DFT results

Task: estimate the r2SCAN+U+rVV10 result for Cs2MnVI6 (Fm-3m).
Answer: net moment 8.0 μB/formula unit